Formula & Space group & Theory & Result \\
\hline
LuTa2B6 & P6/mmm & r2SCAN & width of the hyperbolic range of photon energy 0.00 eV; chroma C* 4; lightness L* 78; redness a* -2; yellowness b* 3; least plasma energy over polarisations 4.75 eV \\
Pd2AgSn & Fm-3m & r2SCAN & width of the hyperbolic range of photon energy 0.00 eV; least plasma energy over polarisations 7.66 eV; contrast of the reflectance between polarisations at 633 nm 0 points; ratio of the second-greatest to the greatest of the three principal plasma energies 1 \\